Computed values

Within r²SCAN, CaPdZn [Pnma, #62] is found to have an elastic constant (C11) of 102 GPa, an elastic constant (C12) of 42.4 GPa, an elastic constant (C13) of 51.0 GPa, an elastic constant (C22) of 108 GPa, an elastic constant (C23) of 75.1 GPa and an elastic constant (C33) of 103 GPa.